- CsTbCdTe3 in Cmcm: HSE06 (remark: 4f levels left out) calculated energy band gap 2.25 eV
- tetragonal InAg$_{2}$Sr$_{2}$ in #127: r2SCAN theoretical density 5.82 g/cc, energy relative to competing phases 53 meV per atom, atomisation energy per atom 2.69 eV/atom, electronic density of states at the Fermi level N(E$_{F}$) 0.57 per eV per atom